{"compound": "Ba2PtP2", "space_group": "C2/m", "method": "r2SCAN+rVV10", "σ_abs/V for a small spherical nanoparticle in water at λ = 400–700 nm [μm²/μm³]": 15, "σ_abs/V for a small spherical nanoparticle in water at λ = 700–1350 nm [μm²/μm³]": 7.3}